Computed values

Compound; Space group; Theory; Result
Ba2LaInO5; Cmc21; r2SCAN; "average Bader charge of Ba 1.53 e; average Bader charge of La 2.04 e; average Bader charge of In 1.80 e; average Bader charge of O -1.38 e"
Co6P4Sc; P-6m2; r2SCAN; "average Bader charge of Sc 1.64 e; average Bader charge of Co 0.13 e; average Bader charge of P -0.61 e"
Fe6Sn6Zr; P6/mmm; r2SCAN; "average Bader charge of Zr 1.31 e; average Bader charge of Fe 0.02 e; average Bader charge of Sn -0.24 e"
ClInK6S4; P63mc; r2SCAN+rVV10; "average Bader charge of K 0.81 e; average Bader charge of In 1.22 e; average Bader charge of S -1.31 e; average Bader charge of Cl -0.84 e"
Ga3InSn2; Cmmm; r2SCAN; "average Bader charge of In 0.15 e; average Bader charge of Ga -0.05 e; average Bader charge of Sn 0.00 e"
Cu6SiZn5; Cmmm; r2SCAN; "average Bader charge of Cu -0.16 e; average Bader charge of Zn 0.20 e; average Bader charge of Si -0.04 e"
Cs5NaAs2; P63/mmc; r2SCAN+rVV10; "average Bader charge of Cs 0.63 e; average Bader charge of Na 0.71 e; average Bader charge of As -1.94 e"
AlCs3F8Rb3; R-3m; r2SCAN; "average Bader charge of Cs 0.82 e; average Bader charge of Rb 0.86 e; average Bader charge of Al 2.63 e; average Bader charge of F -0.90 e"
Ge2LaTaV; I-4m2; r2SCAN; "average Bader charge of La 1.48 e; average Bader charge of Ta 0.55 e; average Bader charge of V 0.67 e; average Bader charge of Ge -1.35 e"
As2BaSrZn; Cmc21; r2SCAN+rVV10; "average Bader charge of Ba 1.32 e; average Bader charge of Sr 1.38 e; average Bader charge of Zn 0.34 e; average Bader charge of As -1.52 e"
MgYZn5; Pnma; r2SCAN; "average Bader charge of Y 1.58 e; average Bader charge of Mg 1.54 e; average Bader charge of Zn -0.62 e"
SrCu2Sb2O4Se2; I4/mmm; r2SCAN+rVV10; "average Bader charge of Sr 1.61 e; average Bader charge of Cu 0.43 e; average Bader charge of Sb 1.95 e; average Bader charge of O -1.32 e; average Bader charge of Se -0.53 e"
Br5Cs2Ga; I4mm; r2SCAN+rVV10; "average Bader charge of Cs 0.86 e; average Bader charge of Ga 1.41 e; average Bader charge of Br -0.62 e"
Y6As2Te3Se; C2/m; r2SCAN+rVV10; "average Bader charge of Y 1.70 e; average Bader charge of As -2.07 e; average Bader charge of Te -1.46 e; average Bader charge of Se -1.69 e"
Ba2AuNpS5; Cmc21; r2SCAN+rVV10; "average Bader charge of Ba 1.48 e; average Bader charge of Au 0.12 e; average Bader charge of Np 2.01 e; average Bader charge of S -1.02 e"
Cs2F6Si; Fm-3m; r2SCAN; "average Bader charge of Cs 0.94 e; average Bader charge of Si 3.41 e; average Bader charge of F -0.88 e"
FMo2O3; Cmcm; r2SCAN+U; "average Bader charge of Mo 2.20 e; average Bader charge of O -1.21 e; average Bader charge of F -0.77 e"
Ag5Al6Ca3; Pmmn; r2SCAN; "average Bader charge of Ca 1.38 e; average Bader charge of Ag -1.63 e; average Bader charge of Al 0.67 e"
Pd2Sc3Si4; C2/m; r2SCAN; "average Bader charge of Sc 1.57 e; average Bader charge of Pd -1.10 e; average Bader charge of Si -0.63 e"
C17H16O5; P-1; r2SCAN+rVV10; "average Bader charge of C 0.28 e; average Bader charge of H 0.06 e; average Bader charge of O -1.17 e"
AgBa2Sn; Fm-3m; r2SCAN; "average Bader charge of Ba 1.19 e; average Bader charge of Ag -0.80 e; average Bader charge of Sn -1.58 e"
Cl6SrTl4; R-3c; r2SCAN+rVV10; "average Bader charge of Tl 0.74 e; average Bader charge of Sr 1.59 e; average Bader charge of Cl -0.76 e"
IrNi3Sc4; Pmmm; r2SCAN; "average Bader charge of Sc 1.52 e; average Bader charge of Ni -1.37 e; average Bader charge of Ir -1.99 e"
CoPSe; Pbca; r2SCAN; "average Bader charge of Co 0.36 e; average Bader charge of P 0.00 e; average Bader charge of Se -0.36 e"